[r2SCAN meta-GGA] Ti5RhPt4 (P4/mmm, #123): E_above_hull = 28 meV/atom, cohesive energy per atom = 6.10 eV atom⁻¹, density of states at the Fermi level = 0.67 per eV per atom, unenhanced Sommerfeld coefficient γ = 15.8 mJ/(mol K²), theoretical density = 12.22 g/cm³, heat of formation with spin-orbit effects included = -0.932 eV atom⁻¹
[PBEsol+DMFT] L10 CoNi (P4/mmm, #123), superlattice, 1/1 stacking: γ = 40.30 mJ/(mol K²)
[r2SCAN meta-GGA] FeRhPt3 (Cmcm): E_above_hull = 11 meV/atom, cohesive energy per atom = 5.66 eV atom⁻¹, density of states at the Fermi level = 0.68 per eV per atom, unenhanced Sommerfeld coefficient γ = 7.95 mJ/(mol K²), theoretical density = 17 g/cm³, heat of formation with spin-orbit effects included = -0.216 eV atom⁻¹
[r2SCAN meta-GGA] Nb5Ge3B (P63/mcm, #193): Cv (T = 50 K) = 37.8 J/(mol K), Cv (T = 100 K) = 113.4 J/(mol K), Cv (T = 200 K) = 178.2 J/(mol K), Cv (T = 298 K) = 199.8 J/(mol K), Cv (T = 600 K) = 217.8 J/(mol K), Cv (T = 1000 K) = 222.3 J/(mol K)
[r2SCAN meta-GGA] Mn2Pd8In (C2/m, #12): E_above_hull = 16 meV/atom, cohesive energy per atom = 4.21 eV atom⁻¹, density of states at the Fermi level = 0.30 per eV per atom, unenhanced Sommerfeld coefficient γ = 7.9 mJ/(mol K²), theoretical density = 10.63 g/cm³
[r²SCAN+rVV10] La6PSe3S2 (C2/m, #12): E_above_hull = 2 meV/atom, cohesive energy per atom = 5.89 eV atom⁻¹, density of states at the Fermi level = 0.48 per eV per atom, unenhanced Sommerfeld coefficient γ = 13.7 mJ/(mol K²), theoretical density = 5.96 g/cm³
[r2SCAN meta-GGA] Zr3Ni2IrAl3 (P-62m, #189): E_above_hull = 46 meV/atom, cohesive energy per atom = 5.67 eV atom⁻¹, density of states at the Fermi level = 0.65 per eV per atom, unenhanced Sommerfeld coefficient γ = 13.77 mJ/(mol K²), theoretical density = 7.43 g/cm³, heat of formation with spin-orbit effects included = -0.750 eV atom⁻¹
[r2SCAN meta-GGA] K2Cd2O3 (P21/c): vib. entropy (50 K) = 30.8 J/(mol K), vib. entropy (100 K) = 82.6 J/(mol K), vib. entropy (200 K) = 165.9 J/(mol K), vib. entropy (298 K) = 225.4 J/(mol K), vib. entropy (600 K) = 340.2 J/(mol K), vib. entropy (1000 K) = 427.7 J/(mol K)